Simulation summary

Task: estimate the r2SCAN+rVV10 result for the (110) facet of C1 Hf1 N2 Zr2 (I4/mmm, tetragonal) (film thickness 11.4 Å) (remark: doubtful: it includes the strain energy of another functional's geometry).
Answer: specific surface energy 1.96 J/m²

Q: What does r2SCAN+SOC give for the (11-20) facet of C2 Hf2 N1 Ta1 (P3m1, trigonal) (film thickness 6.4 Å) (remark: doubtful: it includes the strain energy of another functional's geometry)?
A: The specific surface energy is 3.35 J/m².

Task: estimate the r²SCAN result for the (110) facet of Cu2 Sn1 Zr1 (Fm-3m, cubic).
Answer: specific surface energy 0.95 J/m²

Task: estimate the r²SCAN result for the (01-1) facet of Ge3 Mg1 O9 Ti1 (P-1, triclinic).
Answer: specific surface energy 1.25 J/m²